First-principles data

G₀W₀@r²SCAN (with r²SCAN's spin-orbit coupling added) predicts that LiSr$_{2}$ReN$_{4}$ [P2$_{1}$/m, no. 11] has a calculated least direct gap by G0W0 with spin-orbit coupling of 3.36 eV and a calculated excess of the least direct gap over the band gap by G0W0 with spin-orbit coupling of 0.03 eV. G₀W₀@r²SCAN (with r²SCAN's spin-orbit coupling added) predicts that Li4CdP2 [Pmm2] has a calculated least direct gap by G0W0 with spin-orbit coupling of 2.30 eV and a calculated excess of the least direct gap over the band gap by G0W0 with spin-orbit coupling of 0.10 eV. G₀W₀@r²SCAN (with r²SCAN's spin-orbit coupling added) predicts that BaMgSbH [P4/nmm] has a calculated least direct gap by G0W0 with spin-orbit coupling of 1.93 eV and a calculated excess of the least direct gap over the band gap by G0W0 with spin-orbit coupling of 0.19 eV. G₀W₀@r²SCAN (with r²SCAN's spin-orbit coupling added) gives Na2ZnGeO4 [Pc] a calculated least direct gap by G0W0 with spin-orbit coupling of 5.74 eV and a calculated excess of the least direct gap over the band gap by G0W0 with spin-orbit coupling of 0.07 eV. G₀W₀@r²SCAN (with r²SCAN's spin-orbit coupling added) predicts that thallium orthosilicate [I4$_{1}$/a, no. 88] has a calculated least direct gap by G0W0 with spin-orbit coupling of 3.82 eV and a calculated excess of the least direct gap over the band gap by G0W0 with spin-orbit coupling of 0.07 eV. G₀W₀@r²SCAN (with r²SCAN's spin-orbit coupling added) gives barium imide [I4mm, no. 107] a calculated least direct gap by G0W0 with spin-orbit coupling of 3.04 eV and a calculated excess of the least direct gap over the band gap by G0W0 with spin-orbit coupling of 0.00 eV. G₀W₀@r²SCAN (without spin-orbit coupling, for such light atoms) gives NaLi$_{2}$PH$_{2}$ [P2$_{1}$/m, no. 11] a calculated least direct gap by G0W0 with spin-orbit coupling of 3.86 eV and a calculated excess of the least direct gap over the band gap by G0W0 with spin-orbit coupling of 0.25 eV. G₀W₀@r²SCAN (without spin-orbit coupling, for such light atoms) predicts that calcium chromate [I4$_{1}$/amd, no. 141] has a calculated least direct gap by G0W0 with spin-orbit coupling of 4.67 eV and a calculated excess of the least direct gap over the band gap by G0W0 with spin-orbit coupling of 0.00 eV. G₀W₀@r²SCAN (with r²SCAN's spin-orbit coupling added) predicts that HgReO4 [P-1] has a calculated least direct gap by G0W0 with spin-orbit coupling of 4.32 eV and a calculated excess of the least direct gap over the band gap by G0W0 with spin-orbit coupling of 0.11 eV. G₀W₀@r²SCAN (with r²SCAN's spin-orbit coupling added) predicts that Li2HgOBr2 [Cmc21] has a calculated least direct gap by G0W0 with spin-orbit coupling of 4.87 eV and a calculated excess of the least direct gap over the band gap by G0W0 with spin-orbit coupling of 0.04 eV. G₀W₀@r²SCAN (with r²SCAN's spin-orbit coupling added) predicts that TlLuSe$_{2}$ [R$\bar{3}$m, no. 166] has a calculated least direct gap by G0W0 with spin-orbit coupling of 2.82 eV and a calculated excess of the least direct gap over the band gap by G0W0 with spin-orbit coupling of 1.09 eV. G₀W₀@r²SCAN (with r²SCAN's spin-orbit coupling added) predicts that mercury tungstate [P2/c, no. 13] has a calculated least direct gap by G0W0 with spin-orbit coupling of 3.64 eV and a calculated excess of the least direct gap over the band gap by G0W0 with spin-orbit coupling of 0.27 eV.